First-principles data

A-type Y2O3 (P-3m1) by M06-SX => calculated bandgap 6.1 eV; vs measured: Y2O3 (Ia-3): band gap = 5.5 eV
Mg2AgInSe4 (Cm) by Hartree-Fock => calculated bandgap 7.2 eV
K2RuOsP2 (P-4m2) by DFT-HSE06 => calculated bandgap 0.0 eV
La5O4(SeO3)2Cl3 (C2/m) by DFT-HSE06 => calculated bandgap 5.3 eV
Tl2O3 (Ia-3), on the r2SCAN structure by GLLB-SC => calculated bandgap 0.0 eV; vs measured: band gap = 1.6 eV (avicennite)
Cs2Gd2TeS3 (P3m1) by DFT-HSE06 => calculated bandgap 1.7 eV
Na4In2PSb (Amm2), on the lattice of Na4Ag2PSb by HSE12s => calculated bandgap 0.0 eV
RbNa2Au3BiSb (R3m) by ωB97X => calculated bandgap 4.3 eV
YCu6O8Br (Fm-3m) by DFT-HSE06 => calculated bandgap 0.0 eV
K2BaPuO4 (P2/m) by DFT-HSE06 => calculated bandgap 3.1 eV
ThMgIr2H6 (R-3m) by DFT-HSE06 => calculated bandgap 1.0 eV
InLu5N6 (C2/m) by HSEsol => calculated bandgap 1.6 eV